Computed values

1. Al$_{2}$Se$_{3}$ (Cc), $\mathrm{Be_{Al}}$, 4a site at x = 0.16, y = 0.4, z = 0.49, growth conditions giving the lowest defect formation energy: r²SCAN with HSE06 band edges (remark: further charges may be stable) formation energy with Fermi level in mid gap -0.05 eV
2. InSiTe (R$\bar{3}$m), $\mathrm{As_{Te}}$, at the chemical potential limit most favorable to the defect: r²SCAN+rVV10 with HSE06 band edges formation energy with Fermi level in mid gap 0.48 eV
3. defect chalcopyrite ZnGa2S4 (I-4), Ga vacancy, site 2b at 0 0 0.5, in the growth that favours it most: r²SCAN with HSE06 band edges (remark: further charges may be stable) formation energy with Fermi level in mid gap 2.73 eV
4. Na$_{3}$As (P6$_{3}$/mmc), $\mathrm{V_{Na}}$, 4f site at (1/3, 2/3, 0.58), at the chemical potential limit minimizing the defect formation energy: r²SCAN with HSE06 band edges (remark: further charges may be stable) formation energy with Fermi level in mid gap 0.71 eV
5. two-layer pseudowollastonite (CaSiO3) (C2/c), N on O's site, site 8f at 0.11 0.31 0.75, in the growth that favours it most: r²SCAN with HSE06 band edges (remark: further charges may be stable) formation energy with Fermi level in mid gap 1.44 eV
6. Ti$_{2}$SnO$_{6}$ (P$\bar{3}$1m), $\mathrm{Ti_{Sn}}$, at the chemical potential limit most favorable to the defect: r²SCAN with HSE06 band edges (remark: further charges may be stable) formation energy with Fermi level in mid gap 0.55 eV
7. CdIn$_{2}$GeAs$_{4}$ (I$\bar{4}$2m), $\mathrm{O_{As}}$, at the chemical potential limit most favorable to the defect: r²SCAN+rVV10 with HSE06 band edges formation energy with Fermi level in mid gap 1.55 eV
8. Al4GeO8 (C2/m), Mg on Al's site, site 4i at 0.24 0 0.64, in the growth that favours it most: r²SCAN with HSE06 band edges (remark: further charges may be stable) formation energy with Fermi level in mid gap 0.32 eV